{"compound": "orthorhombic Zn2MgS3", "space_group": "#44", "method": "HSE06", "total magnetic moment [μB per formula unit]": 0.00}
{"compound": "cubic MnRu2Nb", "space_group": "#225", "method": "r2SCAN", "remark": "other calculations of this phase find no net moment", "total magnetic moment [μB per formula unit]": 4.22}